Computed values

CuZnSe2 (R3m), wavelength: 633, thickness: 10 | PBEsol, from the optical spectrum | plasma energy of the free electrons: 3.15 eV
ordered Ba0.25Sr0.75F2 (Pm-3m), S_F | r2SCAN with HSE06 band edges (remark: further charges may be stable) | transition level above valence band (+3/+2): 2.22 eV | transition level below conduction band (+3/+2): 6.40 eV | transition level above valence band (+2/+1): 2.75 eV | transition level below conduction band (+2/+1): 5.87 eV | transition level above valence band (+1/0): 3.22 eV | transition level below conduction band (+1/0): 5.40 eV
gamma-TiCu (P4/nmm) | DFT (r2SCAN) | resistivity times mean free path along worst axis: 16.1 ×10⁻¹⁶ Ω m²
alpha-beryllium oxide, Li_Be–Li_Be complex | DFT (r2SCAN) | transition level above valence band (-1/-2): 1.48 eV
Nb2PtCu (C2/m) | HISS | theoretical band gap: 0.00 eV
Al(110)/ML WS2 contact | r2SCAN+rVV10 | unrelaxed work of separation: 0.550 J/m² | spacing: 2.55 Å | work function of the contact: 3.99 eV
HfZr2SiO8 (I-42m), external pressure of 10 GPa | DFT (PBEsol) | lowest optical phonon at the zone centre (negative if imaginary): 134.4 cm⁻¹ | mean electronic relative permittivity: 4.927 | long-wavelength refractive index (mean over directions): 2.220 | birefringence (extraordinary less ordinary index): -0.074
Ag2CuSiTe4 (I-42m), uniaxial [001] strain of +2% | DFT (PBEsol) | volume: 27.8 Å³ per atom
LiMgPtSn (F-43m) | DFT (LDA) | density of states within about 0.2 eV of the Fermi level: 0.264 states/eV per atom | mean Fermi velocity: 9.875 10⁵ m/s
K3BiNp2Se6 (C2/m) | r2SCAN+rVV10 | sizes of spin moments (with spin-orbit coupling, Np): 3.59 μB
Y3Co2Ga4 (C2/m) | DFT (r2SCAN) | shear modulus: 51.5 GPa | Young's modulus: 128 GPa | Poisson ratio: 0.24 | density: 6.28 g/cm³ | hydrostatic bulk modulus: 82.4 GPa | universal anisotropy index: 0.50
rock-salt BaTe (Fm-3m), Na on Ba's site, in the growth that favours it most | r2SCAN+rVV10 with HSE06 band edges (remark: further charges may be stable) | formation energy with Fermi level in mid gap: 0.18 eV
barium gallate (Ama2) | DFT (r2SCAN) | strongest infrared line: 681 cm-1 | strongest infrared line's intensity: 457 km/mol | total infrared intensity: 3905 km/mol | highest polar longitudinal frequency: 812 cm-1
Hf3Zr2TaN6 (P3m1), C_N (site 5 of 6), 1 out of 24 | hybrid DFT (HSE06) (remark: doubtful: it includes the strain energy of another functional's geometry) | substitution energy: 0.94 eV
ordered Mg0.2Zn0.8Te (P3m1) | r2SCAN + SOC | undoped conductivity over relaxation time (a, 900 K): 0.00020 ×10¹⁸ per Ω m s
Ni7Cu4Zn (P6_3) | DFT (r2SCAN) (remark: the magnetic order is undecided) | largest atomic moment: 0.70 μB | magnetisation: 0.35 T | size of the spin polarisation at Fermi level: 63 % | lead of parallel spins over the best other order: 0.0 meV per magnetic atom